Calculated properties

When LuNpSe₄ [P2₁/m] is calculated with r²SCAN+rVV10, the density ρ is 8.41 g/cm3, the energy relative to the most stable decomposition products is 45 meV/atom, the cohesive energy per atom is 5.05 eV atom⁻¹ and the N(EF) is 0.40 per eV per atom.
When AuCu3-type YPd₃ is calculated with r²SCAN, the density ρ is 9.87 g/cm3, the cohesive energy per atom is 4.99 eV atom⁻¹ and the N(EF) is 0.31 per eV per atom.
We ran GGA-PBEsol on a 2D form of NbSSe and found that its electronic density of states near the Fermi level (within about 0.2 eV) is 0.896 states/eV per atom.
When VMoC [P3m1] is calculated with PET-OMat-S (machine-learned potential), the elastic modulus C44 is 84.05 GPa, the Poisson's ratio from the Hill-averaged bulk and shear moduli is 0.288, the longitudinal acoustic velocity (polycrystalline average) is 7.214 km s⁻¹, the polycrystalline transverse sound velocity is 3.934 km s⁻¹ and the θD from elastic constants is 574.3 K.